Simulation summary

compound; space group; theory; result
monoclinic La5SbTe5; C2/m; r2SCAN+rVV10; elastic constant C46 -0.3 GPa
Fe2Pd5Pt; I4/mmm; rVV10; magnetization M 1.07 Bohr magnetons per atom
Ag8In2Ga; C2/m; r²SCAN; "interband ε_2 at 3 eV 6.6; interband ε_2 at 5 eV 3.4"
trigonal Cd2ZnS3; P3m1; r²SCAN; volume 23.4 Å³/atom